We ran DFT-PBEsol on Pd<sub>2</sub>Au<sub>3</sub>CuSbSi<sub>3</sub> (Pm) and found that its volume of the conventional unit cell is 166.2 Å³ and its number of atoms in the cell is 10.
We ran DFT-PBEsol on silver (Im-3m) and found that its volume of the conventional unit cell is 33.52 Å³ and its number of atoms in the cell is 2.